G0W0 from r²SCAN run on orthorhombic Y2Zn3 in Cmcm, start: r²SCAN finished: hot-electron lifetime at 2 eV (G0W0) = 3.4 fs, electron IMFP at 2 eV (G0W0) = 1.6 nm, hot-hole lifetime at 2 eV (G0W0) = 2.0 fs, hole λ_inel (2 eV, G₀W₀) = 1.2 nm, electron IMFP at 5 eV (G0W0) = 0.5 nm
G0W0 from r²SCAN run on rhombohedral AgZn3 in R-3m finished: hot-electron lifetime at 2 eV (G0W0) = 11.7 fs, electron IMFP at 2 eV (G0W0) = 15.8 nm, electron IMFP at 5 eV (G0W0) = 4.6 nm, hot-hole lifetime at 2 eV (G0W0) = 13.5 fs, hole λ_inel (2 eV, G₀W₀) = 15.9 nm
G0W0 from r²SCAN run on tetragonal Ag4Sn in I4/m finished: hot-electron lifetime at 2 eV (G0W0) = 13.5 fs, electron IMFP at 2 eV (G0W0) = 13.6 nm, electron IMFP at 5 eV (G0W0) = 3.6 nm, hot-hole lifetime at 2 eV (G0W0) = 12.4 fs, hole λ_inel (2 eV, G₀W₀) = 12.1 nm